## BaHf4(PO4)6 [R-3], at 300 K
r²SCAN results
median speed (heat carriers): 2.3 km/s

## graphite (C) [P63/mmc], absolute temperature 600 K
r2SCAN+rVV10 results
median speed (heat carriers along the worst direction): 2.3 km/s
median lifetime (heat carriers along the worst direction): 5.9 ps

## NbS2Cl2 [C2/m], at 300 K
r2SCAN+rVV10 results
median speed (heat carriers along the best direction): 2.9 km/s
median lifetime (heat carriers along the best direction): 15 ps

## ScWN3 [P21/m], at 300 K
r²SCAN results
median speed (heat carriers along the best direction): 2.6 km/s
median lifetime (heat carriers along the best direction): 9.5 ps

## Nd3UO6Cl3 [P63/m], absolute temperature 300 K
r²SCAN results
median speed (heat carriers along the best direction): 2.0 km/s
median lifetime (heat carriers along the best direction): 3.7 ps

## Hf(CN2)2 [Pbcn], absolute temperature 300 K
r²SCAN results
median speed (heat carriers): 2.2 km/s

## Y4C7 [P21/c], at 300 K
r²SCAN results
median speed (heat carriers along the best direction): 2.1 km/s
median lifetime (heat carriers along the best direction): 9.2 ps

## C8H4CuN4NiS4 [P42/mmc], absolute temperature 300 K
r2SCAN+rVV10 results
median speed (heat carriers): 2.2 km/s